DFT results

Q: What does PET-MAD-S 1.6 (machine-learned potential) give for Ir1 Pb2 in Fm3̄m?
A: The cell volume is 293.1 Å³ and the number of formula units Z is 4.

Q: What does rVV10 give for HBiSe2O6 in Cmc21?
A: The cell volume is 685.2 Å³ and the number of formula units Z is 4.

Q: What does DFT-r2SCAN give for As2 Hg1 in Fmmm?
A: The cell volume is 311.4 Å³ and the number of atoms in the cell is 12.

Q: What does r2SCAN+SOC give for SrCdIn2Ge in I4mm?
A: The cell volume (10 atoms) is 265.2 Å³.

Task: estimate the DFT-PBE result for Cl6 K2 W1 in Fm3̄m.
Answer: cell volume 996.2 Å³ and number of formula units Z 4

Q: What does PET-OMAD-S+D3(BJ) (machine-learned potential) give for As1 Ga2 Sb1 in P4̄m2?
A: The cell volume is 197.3 Å³ and the number of formula units Z is 2.

Task: estimate the DFT (LDA) result for orthorhombic I.
Answer: cell volume 296.6 Å³ and number of atoms in the cell 8

Task: estimate the DFT-r2SCAN result for Ba1 Co1 O6 Sc1 in P312.
Answer: cell volume (Z = 1) 133.8 Å³